First-principles data

r²SCAN predicts that CaYNi4Si4 (space group P4/mmm, tetragonal) has a bare Drude plasma energy of 4.82 eV, a lowest bulk plasmon energy of 17.28 eV, a localized surface plasmon resonance quality factor −ε1/ε2 at 633 nm of 0.37, a percentage of solar radiation absorbed by an opaque slab of 40 %, a daylight transmittance of a 10 nm film of 44 % and a hyperbolic bandwidth of 0.00 eV. As measured, ZrB2 (P6/mmm) has a work function of 3.67 eV (extrapolated to 0 K; increases linearly with temperature, thermionic emission). r²SCAN predicts that a (10-10)-oriented AlB2-type ZrB2 surface (outermost layer half a plane of Zr, subsurface B) has a workfunction of 3.1 eV. r2SCAN + spin-orbit coupling predicts that negative charge carriers (e⁻) in Li2PbO3 (space group C2/c, monoclinic) has a maximum power factor per unit relaxation time (PF/τ) at 300 K of 2.6 ×10¹⁰ W/(m K² s), a maximum power factor per unit relaxation time (PF/τ) at 600 K of 7.0 ×10¹⁰ W/(m K² s) and a maximum power factor per unit relaxation time (PF/τ) at 900 K of 12 ×10¹⁰ W/(m K² s). r²SCAN predicts that Mg2Hg5Te7 (space group Cm, monoclinic) has a cell parameter a of 8.024 Å, a cell parameter along the b axis of 4.632 Å and a length of lattice vector c of 26.51 Å.